Computed values

- CuHg2GaTeSe2S (P1): PET-OMat-S (machine-learned potential) polycrystalline transverse sound velocity 1.688 km s⁻¹, θD^el 188.1 K
- Pd2Ge2SeS (No. 4): PET-OMat-S (machine-learned potential) polycrystalline transverse sound velocity 2.574 km s⁻¹, θD^el 324.2 K
- SnCd3Te4 (No. 221): MACE-MPA-0 (machine-learned potential) polycrystalline transverse sound velocity 1.727 km s⁻¹, θD^el 185.3 K
- CdPb2SnS4 (C2/m): DFT (PBEsol) polycrystalline transverse sound velocity 1.971 km s⁻¹, θD^el 228.9 K
- Nb2TaN (No. 12): DFT (PBEsol) polycrystalline transverse sound velocity 2.916 km s⁻¹, θD^el 398.6 K
- CdZnBe2Se4 (No. 6): DFT (PBEsol) polycrystalline transverse sound velocity 2.514 km s⁻¹, θD^el 304.6 K
- CdMgCaSb2 (No. 8): PET-OMAD-S (machine-learned potential) polycrystalline transverse sound velocity 2.175 km s⁻¹, θD^el 238.0 K
- SnGe5SiC (No. 6): GFN1-xTB (tight binding) polycrystalline transverse sound velocity 2.442 km s⁻¹, θD^el 293.7 K
- Li3NaCl4 (No. 44): DFT (PBEsol) polycrystalline transverse sound velocity 2.006 km s⁻¹, θD^el 243.5 K
- In2CrZr3C2 (No. 156): r2SCAN meta-GGA polycrystalline transverse sound velocity 3.519 km s⁻¹, θD^el 448.8 K
- Sr2MgZr3N6 (C2/m): DFT (PBEsol) polycrystalline transverse sound velocity 4.371 km s⁻¹, θD^el 605.1 K
- PtGdMgGe2 (No. 119): DFT (PBEsol) polycrystalline transverse sound velocity 2.435 km s⁻¹, θD^el 305.2 K
- GaAl2K3Sb3H3 (No. 8): MACE-MPA-0+D3(BJ) (machine-learned potential) polycrystalline transverse sound velocity 2.058 km s⁻¹, θD^el 233.6 K